First-principles data

Calculations on Cr on the In site in In2AlAs3 in I-4m2, tetragonal (growth conditions giving the lowest defect formation energy) with r2SCAN+rVV10 with HSE06 band edges yield an E_f(q = +1, EF = E_VBM) of 1.26 eV, an E_f(q = 0, EF = E_VBM) of 1.31 eV, an E_f(q = -1, EF = E_VBM) of 2.18 eV and an E_f(q = -2, EF = E_VBM) of 3.81 eV.